Calculated properties

1. LaYC4 [P4/mmm], 1 + 1 superlattice: DFT-LDA average DOS within approximately ±0.4 eV of the Fermi level 0.300 states/eV per atom